Calculated properties

- Ti₄MoN₄ in No. 87, (0 0 1) facet: r²SCAN WF 3.0 eV
- neptunium trihydride (NpH₃) in No. 36: r²SCAN B/G ratio 1.26, P-wave velocity VP 3.68 km s⁻¹, transverse acoustic velocity 2.28 km s⁻¹, average sound speed v_avg 2.52 km s⁻¹, Debye temperature (ΘD) 344 K, κ_min 0.97 W/(m K)